Simulation summary

FeCoAlSi (Pmmm, no. 47); r2SCAN meta-GGA; mean spins within spheres (Co): 0.41 μB
ordered GaP<sub>0.2</sub>Sb<sub>0.8</sub> (I-4, no. 82); vdW-DF-cx; volume: 27 Å³ per atom
NH<sub>4</sub>AlF<sub>4</sub> (P4<sub>2</sub>/mbc, no. 135); r²SCAN+rVV10; highest phonon frequency: 3362 cm-1; mean phonon frequency: 949 cm-1; Debye temperature of the mean phonon frequency: 1820 K; widest phonon gap: 1429 cm-1; zero point energy: 176.5 meV/atom; isochoric specific heat at 298 K: 1.13 J/(g K)
AuPuBr<sub>4</sub> (C2/c, no. 15); r²SCAN+rVV10; energy above hull: 105 meV/atom; cohesive energy: 3.46 eV/atom; density: 6.29 g/cm³; formation energy with spin-orbit coupling: -1.190 eV/atom
Tl<sub>2</sub>CuF<sub>6</sub> (I-4m2, no. 119); HSE06 hybrid DFT; volume: 17 Å³ per atom
La<sub>2</sub>Pd<sub>3</sub>InSn<sub>4</sub> (P-4m2, no. 115); r2SCAN meta-GGA; plasma frequency: 4.04 eV; rms Fermi velocity: 6.31 ×10⁵ m/s; resistivity times mean free path: 20.2 ×10⁻¹⁶ Ω m²; lowest plasma frequency: 2.71 eV; highest plasma frequency: 4.56 eV; resistivity times mean free path along best axis: 16.2 ×10⁻¹⁶ Ω m²
Rb<sub>3</sub>HBrCl (P2<sub>1</sub>/m, no. 11); r²SCAN+rVV10; electron mass (along b): 0.56 m_e; electron mass (at 5° from [10−1]): 1.2 m_e; electron mass (at 25° from the normal to the bc plane): 2.1 m_e
InHfTaO<sub>6</sub> (P-31c, no. 163), 600 K; r2SCAN meta-GGA; frequency below which heat is carried in 100 nm grains (50%): 82 cm-1; frequency below which heat is carried in 100 nm grains (90%): 266 cm-1
SnSb<sub>3</sub> (R-3m, no. 166), -2% [11-20] uniaxial strain; TASK; density of states within about 0.2 eV of the Fermi level: 0.258 states/eV per atom
AgCuF<sub>6</sub> (R-3, no. 148), (11-20) in-plane biaxial strain of -1.2%; r²SCAN+D4; net magnetic moment: 0.0 μB per atom
rhombohedral BiAlO<sub>3</sub>(01-12) surface; r²SCAN+rVV10; surface energy: 1.1 J/m²
DyOsB2 (Pnma); r2SCAN meta-GGA; elastic constant (C44): 174 GPa; elastic constant (C55): 151 GPa; elastic constant (C66): 108 GPa